DFT results

* Y<sub>3</sub>Se<sub>4</sub> (space group C2/m, no. 12): r2SCAN+rVV10 electrons per atom (filled shells, Y 4d) 1.9, electrons per atom (filled shells, Se 4p) 4.7, band centre from the Fermi level (filled shells, Se 4p) -4.18 eV
* Zr2Ir5Si3 (space group Cmc21): r2SCAN meta-GGA electrons per atom (filled shells, Zr 4d) 3.1, band centre from the Fermi level (filled shells, Zr 4d) -3.37 eV, electrons per atom (filled shells, Ir 5d) 8.0, band centre from the Fermi level (filled shells, Ir 5d) -3.81 eV, electrons per atom (filled shells, Si 3p) 2.8, band centre from the Fermi level (filled shells, Si 3p) -5.12 eV